| Compound | Space group | Case | Method | Remark | Result |
|---|---|---|---|---|---|
| tin(II) sulfate | Pnma | electrons as charge carriers | HSE06+SOC | - | maximum PF/τ at 300 K with a Seebeck coefficient of at least 100 μV/K in magnitude 8.9 ×10¹⁰ W/(m K² s) |
| glaserite-type Na3Fe(PO4)2 | - | - | r²SCAN+U | - | shear modulus G 46.1 GPa; tensile modulus 117 GPa; ν 0.27; mass density 3.31 g/cc; incompressibility K 82.2 GPa; universal anisotropy index A^U 0.48 |
| epsilon-FeSi-type nickel monosilicide | - | -2.4% axial strain in the [111] direction | PBEsol+DMFT | - | highest long-lived on-site d-electron moment in the paramagnetic (PM) phase 0.029 Bohr magnetons; maximum instantaneous local moment of a d shell 0.962 Bohr magnetons; quasiparticle mass renormalization 1.113 |
| ErSnGe | Cmcm | - | DFT (r2SCAN) | - | 4s-projected electron count per Ge site in the occupied bands 1.4; centre of gravity of the occupied Ge 4s states with respect to the Fermi energy -8.36 eV; 4p-projected electron count per Ge site in the occupied bands 2.8; centre of gravity of the occupied Ge 4p states with respect to the Fermi energy -2.73 eV |
| Cs2GeI2Cl4 | I4/mmm | - | r²SCAN+rVV10 | - | magnitude of e²qQ/h at the Ge site 8.29 MHz; max. NQR freq. (Ge) 1.38 MHz; iodine electric field gradient (V_zz) 67.1 ×10²¹ V/m²; η_Q(I) 0.00; magnitude of e²qQ/h at the I site 1117 MHz; max. NQR freq. (I) 335 MHz |
| SrVO(PO4) | C2/c | - | r²SCAN+U and HSE06 | - | ε_∞ 3.73; ε_ion 10.3; refractive index 1.93; birefringence 0.487; electronic zero-frequency reflectivity R(0) 0.101; α_e 11.1 Å³ per formula unit |
| InGeSb | R3m | - | DFT (PBEsol) | - | D(E) averaged from about 0.2 eV below to about 0.2 eV above E_F 0.427 states/eV per atom |
| Rb2PbP4O12 | I-4 | - | r²SCAN shifted to the HSE06 gap | - | threshold energy for direct absorption of 1 per micrometer 6.81 eV; theoretical offset of the absorption onset above the band gap 0.23 eV; threshold energy for direct absorption of 10 per micrometer 6.83 eV; α_dir(589 nm) 0.00 per μm; ideal PCE at 0.5 μm absorber thickness (direct transitions only) 0.0 % |
| ScIn(BO3)2 | R-3 | vacant In site | r²SCAN with HSE06 band edges | further charges may be stable | 0–0 transition energy for electron capture starting from charge state -2 3.75 eV; E_rel (e⁻ capture at q = -2) 1.38 eV; mean energy of the phonons coupled to electron capture by a center of charge -2 89 meV; lower-bound Huang-Rhys factor for capture of an electron by the defect with charge -2 15.5; classical barrier for nonradiative electron capture in the -2 charge state 1.01 eV; PL band maximum ħω_max for radiative capture of a CBM electron in charge state -2 2.36 eV |
| intermetallic BaCuAuSn2 | I-4m2 | - | DFT (r2SCAN) | - | interband contribution to ε_2 at 3 eV 13; interband contribution to ε_2 at 5 eV 5.8 |
| intermetallic Ti4Pd2Pt3 | C2/m | - | DFT (r2SCAN) | - | formation energy from the elements -0.83 eV/atom |
| MgTi2Si4O12 | P1 | - | r²SCAN+U | - | shear modulus G 61.9 GPa; tensile modulus 160 GPa; ν 0.29; mass density 3.28 g/cc; incompressibility K 126 GPa; universal anisotropy index A^U 0.61 |